formula; space group; system; functional; volume [Å³/atom]
tetragonal ZnIn4Bi2; #139; -; r2SCAN; 28.0
trigonal Mg2Hg2STe3; #156; -; r2SCAN; 32.1
trigonal Ba2SH2; #164; at 3 GPa; r²SCAN+D3(BJ); 23.8
YPdZn; Pnma; -; r2SCAN; 19.4
LaIr2B2N; Fmmm; -; PBEsol; 12.6
TaFexRu1−xP (x = 0.25); #62; disordered solid solution; r2SCAN; 13.6
trigonal NiAuIn2; #164; -; PBEsol; 19.3
Sr3Mg7Pt4; C2/m; -; r2SCAN; 22.8